{"formula": "CaCePd2As2", "sg": "Pnnm", "xc": "MACE-MPA-0 (machine-learned potential)", "unit cell volume (Z = 2) [Å³]": 254.0}
{"formula": "Gd3N2S", "sg": "P-3m1, No. 164", "xc": "r2SCAN meta-GGA", "unit cell volume (6 atoms) [Å³]": 104.3}
{"formula": "cubic antiperovskite Mg3NSb", "xc": "r2SCAN meta-GGA", "unit cell volume (5 atoms) [Å³]": 81.73, "volume per atom [Å³]": 16.35}
{"formula": "rubidium uranium telluride Rb3UTe4", "sg": "P2/c, No. 13", "xc": "r2SCAN+rVV10", "unit cell volume (16 atoms) [Å³]": 673.4}
{"formula": "sodium praseodymium holmium sulfide Na2PrHoS4", "sg": "P2/m, No. 10", "xc": "r2SCAN meta-GGA", "volume of the conventional unit cell (Z = 1) [Å³]": 189.2, "volume per atom [Å³]": 23.65}
{"formula": "Ag2GaSbSe4", "sg": "Aem2, No. 39", "xc": "DFT (PBEsol)", "unit-cell volume [Å³]": 867.8, "number of atoms in the cell": 32}
{"formula": "scandium silver hafnium sulfide ScAgHfS4", "sg": "Imma, No. 74", "xc": "r2SCAN meta-GGA", "conventional cell volume (28 atoms) [Å³]": 611.2, "volume per atom [Å³]": 21.83}
{"formula": "thulium molybdenum oxide Tm2Mo2O7", "sg": "I41/a, No. 88", "xc": "r2SCAN+U", "unit-cell volume [Å³]": 530.2, "number of formula units Z": 4}
{"formula": "La4PdPS2", "sg": "P2/m", "xc": "HSE06 hybrid DFT", "cell volume (8 atoms) [Å³]": 212.7}
{"formula": "rubidium sodium lutetium fluoride Rb2NaLuF6", "sg": "I4/m, No. 87", "xc": "DFT (PBEsol)", "volume of the conventional unit cell [Å³]": 337.5, "number of atoms in the cell": 20}
{"formula": "Re2O2BrCl3", "sg": "C2", "xc": "rev-vdW-DF2", "unit-cell volume [Å³]": 312.9, "number of formula units Z": 2}
{"formula": "tantalum ruthenium carbide Ta4RuC3", "sg": "R-3m, No. 166", "xc": "DFT (PBE)", "volume of the conventional unit cell (hexagonal axes, Z = 3) [Å³]": 302.6, "volume per atom [Å³]": 12.61}